Simulation summary

[DFT-r2SCAN] grossite CaAl4O7, 600 K: frequency at 50% cumulative lattice thermal conductivity = 87 cm⁻¹, frequency at 90% cumulative lattice thermal conductivity = 352 cm⁻¹
[r²SCAN+rVV10] ordered MgSe0.75S0.25 [No. 160], 300 K: frequency at 50% cumulative lattice thermal conductivity = 57 cm⁻¹, frequency at 90% cumulative lattice thermal conductivity = 113 cm⁻¹
[DFT-r2SCAN] CuNb2O6 [P-1], at 300 K: frequency at 50% cumulative lattice thermal conductivity = 74 cm⁻¹, frequency at 90% cumulative lattice thermal conductivity = 282 cm⁻¹
[DFT-r2SCAN] Cu2WO4 [P-1], at 300 K: frequency at 50% cumulative lattice thermal conductivity = 36 cm⁻¹, frequency at 90% cumulative lattice thermal conductivity = 227 cm⁻¹
[r²SCAN+rVV10] BaAl2Te4 [No. 125], 600 K: frequency at 50% cumulative lattice thermal conductivity = 32 cm⁻¹, frequency at 90% cumulative lattice thermal conductivity = 289 cm⁻¹
[DFT-r2SCAN] CaGeS2 [No. 26], 300 K: frequency at 50% cumulative lattice thermal conductivity = 68 cm⁻¹, frequency at 90% cumulative lattice thermal conductivity = 205 cm⁻¹
[DFT-r2SCAN] Sr2CrPaS6 [No. 14], 300 K: frequency at 50% cumulative lattice thermal conductivity = 39 cm⁻¹, frequency at 90% cumulative lattice thermal conductivity = 106 cm⁻¹
[DFT-r2SCAN] BaMnP2S8 [No. 147], 300 K: frequency at 50% cumulative lattice thermal conductivity = 45 cm⁻¹, frequency at 90% cumulative lattice thermal conductivity = 201 cm⁻¹